Computed values

formula, symmetry, method, result
Mg2Zn2S3Se, P3m1, SCAN, unit cell volume 174.3 Å³; number of formula units Z 1
LaPd2Ag3, "P6/mmm, #191", HSE03+SOC, unit cell volume 120.9 Å³; number of atoms in the cell 6; volume per atom 20.15 Å³
TiNi4Cu3, "I4/mmm, #139", r²SCAN, unit cell volume 181.3 Å³; number of formula units Z 2
Ca2AuCu, "Fm-3m, #225", SCAN, conventional cell volume 357.8 Å³; number of formula units Z 4; volume per atom 22.36 Å³
LaNiSi, I41md, r²SCAN, unit cell volume 245.2 Å³; number of atoms in the cell 12
yttrium niobate, "P2/c, #13", r2SCAN+rVV10, conventional cell volume 145.2 Å³; number of atoms in the cell 12; volume per atom 12.10 Å³
ZnGa2Se2S2, "C2, #5", r²SCAN, cell volume V 313.7 Å³; number of formula units Z 2; volume per atom 22.41 Å³
corundum-type titanium(III) oxide, -, MACE-MPA-0 (machine-learned potential), "cell volume V (hexagonal axes, 30 atoms) 316.7 Å³"
antifluorite magnesium germanide, "Fm-3m, #225", r2SCANh, volume of the unit cell 256.7 Å³; number of formula units Z 4
Sr2Pd5Cu2Sb, P4/mbm, r²SCAN, volume of the conventional unit cell 366.2 Å³; number of atoms in the cell 20
BaPb2PdO4, "I4/mmm, #139", r²SCAN, volume of the conventional unit cell (Z = 2) 268.8 Å³
Pt7InSi2, "I4/mmm, #139", r²SCAN, volume of the conventional unit cell 314.8 Å³; number of atoms in the cell 20
Y2MgZn3, P-3m1, r²SCAN, unit cell volume (12 atoms) 248.9 Å³
AcPtGa, P-62m, r²SCAN, conventional cell volume (Z = 3) 212.2 Å³; volume per atom 23.58 Å³
tin, "P6_3/mmc, #194", r²SCAN, unit cell volume (8 atoms) 282.7 Å³; volume per atom 35.34 Å³
YCuSnS3, "P2_1/m, #11", SevenNet-l3i5 (machine-learned potential), conventional cell volume 264.3 Å³; number of atoms in the cell 12; volume per atom 22.02 Å³
In5Ga3As5Sb3, "R3m, #160", r²SCAN, volume of the conventional unit cell (hexagonal axes) 1383 Å³; number of atoms in the cell 48
NaGe2MoO6, "P-1, #2", r²SCAN, cell volume (Z = 2) 236.4 Å³
C2H6Cl5SeTa, Cmc21, MACE-MPA-0+D3(BJ) (machine-learned potential), unit cell volume (Z = 4) 1074 Å³
HfAu2, I4/mmm, PET-OMat-S (machine-learned potential), unit cell volume 112.0 Å³; number of formula units Z 2
TiVN2, "R-3m, #166", GFN1-xTB (tight binding), "unit cell volume (hexagonal axes, Z = 6) 199.4 Å³"
Lu7Y2Pd5Cu2, "P4mm, #99", r²SCAN, unit cell volume (16 atoms) 344.3 Å³
fcc rhodium, -, PBE, conventional cell volume 56.19 Å³; number of atoms in the cell 4
Au5Ag, "P-62m, #189", PBEsol, cell volume 101.7 Å³; number of atoms in the cell 6
NiWMoAl, "F-43m, #216", SevenNet-l3i5 (machine-learned potential), unit cell volume (Z = 4) 230.0 Å³
InAl2BN4, "Pm, #6", PET-OMAD-S (machine-learned potential), volume of the unit cell 83.29 Å³; number of atoms in the cell 8
fcc cesium, -, PBE+D3(BJ), cell volume (4 atoms) 442.7 Å³
potassium triselenide, "Cmc2_1, #36", PET-MAD-S 1.6 (machine-learned potential), conventional cell volume 622.4 Å³; number of formula units Z 4
Sr2CeNb2N6, I4/mmm, HSE06, cell volume V 323.4 Å³; number of atoms in the cell 22
SrGaAlSe4, "P4/nbm, #125", r²SCAN, unit-cell volume 379.5 Å³; number of atoms in the cell 14; volume per atom 27.11 Å³
Zr3InB, "Pm-3m, #221", r²SCAN, unit cell volume 101.0 Å³; number of formula units Z 1
zirconium diselenide, "P2_1/c, #14", PET-OMAD-S (machine-learned potential), volume of the conventional unit cell (Z = 4) 269.2 Å³